At the DFT-r2SCAN level, HfPdH (P4/nmm, tetragonal) shows a cell volume (6 atoms) of 76.38 Å³.

According to PET-OMAD-S (machine-learned potential), NaCl-type gallium nitride has a cell volume of 75.28 Å³ and a number of atoms in the cell of 8.

According to DFT-r2SCAN, SrMn2AsF3 (I-4m2) has a cell volume (28 atoms) of 463.1 Å³.

According to r2SCAN+rVV10, C10H9ClO2 (P-1, triclinic) has a cell volume of 426.8 Å³, a number of formula units Z of 2 and a volume per atom of 9.700 Å³.

According to DFT-PBEsol, InGa4Sb5 (Imm2, orthorhombic) has a cell volume (20 atoms) of 592.6 Å³.

According to DFT-PBEsol, Sr2CaMgCu4P4 (C2/m, monoclinic) (remark: doubtful: it relaxed to a cell whose proportions differ from the given one's by over 8%) has a cell volume of 436.9 Å³, a number of formula units Z of 2 and a volume per atom of 18.20 Å³.

According to PET-OMat-S (machine-learned potential), Ga5AlAs6 (R3, rhombohedral) has a cell volume (hexagonal axes) of 855.6 Å³ and a number of atoms in the cell of 36.

According to DFT-r2SCAN, MgZrGe (Pnma, orthorhombic) has a cell volume of 227.4 Å³ and a number of atoms in the cell of 12.

According to DFT-r2SCAN, K3ClBr2 (P-3m1, trigonal) has a cell volume of 206.3 Å³ and a number of atoms in the cell of 6.

According to DFT-HSE06, Sc3Ni2Ga (P4/mmm, tetragonal) has a cell volume of 100.6 Å³, a number of atoms in the cell of 6 and a volume per atom of 16.77 Å³.

According to DFT-PBEsol, Sc2CrMn2Fe (C2/m) (remark: doubtful) has a cell volume (Z = 2) of 163.3 Å³ and a volume per atom of 13.61 Å³.

According to MEAM (force field), PdNi (P-6m2, hexagonal) has a cell volume (2 atoms) of 26.42 Å³ and a volume per atom of 13.21 Å³.

At the r2SCAN+rVV10 level, TlTaSe3 (Pnma) shows a cell volume of 513.8 Å³ and a number of formula units Z of 4.

According to r2SCAN+rVV10, Li3AgIn4Se4S4 (R3m, rhombohedral) has a cell volume (hexagonal axes, Z = 3) of 967.2 Å³.

At the PET-OMat-S (machine-learned potential) level, Y2ZrCo2 (Immm) shows a cell volume (Z = 2) of 205.2 Å³.

According to DFT (LDA), 84R-SiC (R3m) has a cell volume (hexagonal axes, Z = 84) of 1692 Å³.